CH6CaCl3N3 (space group Pnma) | r²SCAN+rVV10 | occupation n_2p per C atom 1.8 | normalized first moment of the occupied C 2p projected density of states about the VBM -5.82 eV | occupation n_2p per N atom 4.2 | normalized first moment of the occupied N 2p projected density of states about the VBM -4.60 eV | occupation n_1s per H atom 0.5 | normalized first moment of the occupied H 1s projected density of states about the VBM -6.87 eV
Sc2Pt2Ga (space group Immm) | DFT (r2SCAN) | occupation n_3d per Sc atom 1.7 | occupied Sc 3d band center relative to the Fermi level -2.59 eV | occupation n_5d per Pt atom 8.9 | occupied Pt 5d band center relative to the Fermi level -4.12 eV | occupation n_4s per Ga atom 1.3 | occupied Ga 4s band center relative to the Fermi level -7.17 eV
Hf6MnIn2 (space group P-62m) | DFT (r2SCAN) | occupation n_5p per In atom 2.5 | occupied In 5p band center relative to the Fermi level -2.36 eV
Y2Ni4ZnSi3 (space group P-4m2) | DFT (r2SCAN) | occupation n_3p per Si atom 3.2 | occupied Si 3p band center relative to the Fermi level -3.40 eV